DFT-r2SCAN gives rhombohedral Sr₃Y(BO₃)₃ (BOYS) (R-3) a Δa/a (%) per 1% ΔV/V of 0.35 and a % change in c per 1% change in cell volume of 0.29.

DFT-r2SCAN predicts that tetragonal Al1 Ca1 F1 Ge1 (P4/nmm) has an average Ca vibrational frequency ωav of 172 cm-1, an average Al vibrational frequency ωav of 272 cm-1, an average Ge vibrational frequency ωav of 154 cm-1 and an average F vibrational frequency ωav of 252 cm-1.

DFT-r2SCAN predicts that AgZn2 (Fd-3m) has a volume per atom of 15 Å3/atom.

r²SCAN with HSE06 band edges gives interstitial H in petedunnite (CaZnSi2O6) (C2/c) (in the growth that favours it most) a defect formation energy at mid-gap of 1.22 eV.

DFT-r2SCAN predicts that monoclinic O12 P2 S1 Sc1 Ta1 (Cc) has a volume per atom of 15 Å3/atom.

DFT-r2SCAN predicts that O substituting for N adjacent to O substituting for N (O_N–O_N) in β-trisilicon tetranitride (remark: the host may rearrange around O_N–O_N(-2)) has a metastable ε(-2/-1) − Ev of 3.38 eV.

DFT-r2SCAN gives orthorhombic Ge1 Ru4 Si1 (Pmn2₁) a θD from elastic constants of 443.3 K.

r²SCAN+SOC gives orthorhombic As1 Hf1 Mn1 (Pnma) a μ_orb of Hf (spins ∥ b) of 0.001 μ_B.

DFT-r2SCAN predicts that monoclinic Rh1 S4 Ti2 (C2/m) has a bare Drude plasma energy of 2.96 eV, a smallest principal Drude plasma energy ħω_p of 2.57 eV, an energy of the lowest plasmon mode of 8.42 eV, a solar absorptance at zero transmittance of 50 %, a visible light transmission (VLT) through a 10 nm film of 41 % and a bandwidth of hyperbolic dispersion of 0.00 eV.

DFT-r2SCAN gives orthorhombic La1 Mg6 Sr5 (Immm) a La-site Vzz of -1.31 ×10²¹ V/m², an asymmetry parameter of the electric field gradient at La of 0.85, a La quadrupolar coupling constant CQ (absolute value) of 6.54 MHz and a highest nuclear quadrupole resonance frequency of lanthanum of 1.29 MHz.

DFT-r2SCAN predicts that Ti3SnO8 (Immm) has a nearest-neighbour bond length d(Ti–O) of 1.95 Å and a nearest-neighbour bond length d(Sn–O) of 2.04 Å.

DFT-r2SCAN predicts that the (02-21) face of rhombohedral Cu4 P10 Sn1 (R3m) (a half layer of P termination above Cu₃P) has a vacuum work function of 5.1 eV.

WC predicts that NiPtPb2 (P-3m1) has a calculated Eg of 0.0 eV.

DFT-PBEsol predicts that tetragonal Mo7 Nb1 (I4/mmm) has a wavenumber of the lowest-lying optical phonon at the Brillouin zone centre (negative if imaginary) of 147.2 cm-1, a phonon-limited in-plane resistivity ρab at 300 K of 5.220 micro-ohm cm, a c-axis ρe-ph at 300 K of 5.427 micro-ohm cm, an electron-phonon coupling constant λ of 0.340 and an electron MFP at 300 K of 14.39 nm.

HSE12s gives orthorhombic Al3 Ga1 Sc2 (Pmm2) a density of states N(E) averaged over approximately EF ± 0.2 eV of 0.315 states/eV per atom.

BLYP predicts that tetragonal Co2 P2 Rb1 (I4/mmm) has a density of states N(E) averaged over approximately EF ± 0.2 eV of 0.696 states/eV per atom.